DFT results

Crystal  Symmetry  Functional  Result
Ba2NiTaO6  R-3m  r²SCAN+U  volume of the unit cell (hexagonal axes) 837.6 Å³; number of formula units Z 6; volume per atom 13.96 Å³
rocksalt zinc(II) sulfide  Fm-3m  r2SCAN  unit cell volume (8 atoms) 129.8 Å³
tetragonal PdNiCuAl  I-4m2  HSE06  cell volume V (8 atoms) 100.6 Å³
orthorhombic Hf3Zr2N5  Immm  PBE  volume of the unit cell (20 atoms) 237.6 Å³
tetragonal CaFePtSi2  I-4m2  MS1  volume of the conventional unit cell 160.4 Å³; number of formula units Z 2
tetragonal ZrZnIn2  P4/mmm  PET-OMat-S (machine-learned potential)  cell volume 81.98 Å³; number of formula units Z 1; volume per atom 20.50 Å³
hexagonal SbNbC2  P63mc  r²SCAN+D3(BJ)  volume of the conventional unit cell 146.4 Å³; number of atoms in the cell 8
tetragonal Sc2Co  I4/mcm  r2SCAN  conventional cell volume 224.9 Å³; number of formula units Z 4
MgAl2SiN4  Pmn21  r²SCAN+rVV10  unit cell volume 167.4 Å³; number of formula units Z 2
VMoWReSe8  Pmm2  LDA  unit cell volume 224.8 Å³; number of formula units Z 1
orthorhombic silicon(IV) oxide  Pbca  PET-OMat-S (machine-learned potential)  conventional cell volume 199.2 Å³; number of formula units Z 8
trigonal Co3Si2Ge  P-3m1  PBEsol  unit cell volume (6 atoms) 65.69 Å³
cubic PdCd  Pm-3m  LAK  unit-cell volume 37.44 Å³; number of atoms in the cell 2; volume per atom 18.72 Å³
rock-salt LaP  Fm-3m  LDA  unit cell volume 209.4 Å³; number of atoms in the cell 8
monoclinic Ag2CdSiSe3S  Pc  r²SCAN+rVV10  conventional cell volume (Z = 2) 390.4 Å³
orthorhombic V3Ru  Cmcm  r²SCAN+rVV10  volume of the conventional unit cell 209.8 Å³; number of formula units Z 4